Computed values

Y2Ru2Te (R-3m) / r2SCAN / total spin moment 0.00 μB per formula unit
PbBi2TeS3 (R-3m) / r2SCAN+rVV10 / net moment per formula unit 0.00 μB
RhCo4 (I4/mmm) / HSE06 (remark: another spin order may be lower) / magnetic moment per formula unit 8.65 μB
NaYbP2S6 (P-1) / PBE / net magnetisation per formula unit 0.98 Bohr magnetons
Bi16SnO19(SO3)7 (P1) / HSE06 / magnetic moment per formula unit 0.00 μB
MgSnAsP (I212121) / r2SCAN+rVV10 / magnetic moment per formula unit 0.00 μB
Mo6Fe11C5 (C2/m) / PBE / total spin moment per formula unit 5.65 μB
VSn2 (P6422) / PBEsol / magnetic moment 0.43 μB/formula unit
MgMnNi2Sb2 (I-42d) / r2SCAN / magnetic moment 3.83 μB per formula unit
BaAl2O(BO3)2 (P21/m) / r2SCAN / net moment 0.00 μB/formula unit
Gd3Co4Ge4 (I-43m) / r2SCAN / net magnetic moment 0.00 μB per formula unit
half-Heusler TaFeSb / r2SCAN / total spin moment 0.00 μB/formula unit
GdFeO3 (Pnma) / vdW-DF3-opt2 (remark: in its own antiferromagnetic order) / net magnetic moment 0.00 μB per formula unit
MoSn15Ge16Si32 (P-4) / r2SCAN / magnetic moment 0.00 μB per formula unit
Cs2BaPbF6 (P21/c) / r2SCAN+rVV10 / total spin moment 0.00 μB/formula unit
NpB2C (R-3m) / r2SCAN / total spin moment 0.00 μB per formula unit
Ca5Sc2O8 (C2/m) / PBE0 / magnetic moment 0.00 μB/formula unit
RhPd2 (R-3m) / r2SCAN / net magnetic moment 0.00 μB/formula unit
FeSeCl8 (Cm) / r2SCAN+rVV10 / net moment 0.00 μB/formula unit
BPTeSe3 (R3m) / r2SCAN+rVV10 / net magnetic moment 0.00 μB/formula unit
LaAl2PBr6 (Ccce) / r2SCAN+rVV10 / net magnetic moment 0.00 μB per formula unit
Fe2Ni (I4/mmm) / PBE / total spin moment 5.64 μB per formula unit
MnPdF4 (Pmmm) / r2SCAN+U / net moment 0.00 μB/formula unit
InZr3N5 (P63/mmc) / r2SCAN / total magnetic moment per formula unit 0.00 μB